Simulation summary

Within G0W0@r²SCAN, AgCoP₂Se₆ [P3̄1c, No. 163] (start: r²SCAN) is found to have a least direct gap by G0W0 from r2SCAN of 1.08 eV and an excess of the least direct gap over the band gap by G0W0 from r2SCAN of 0.02 eV.